formula  space group  method  volume of the conventional unit cell [Å³]  number of atoms in the cell
In2S2Se  I41md, no. 109  GGA-PBEsol  608.6  20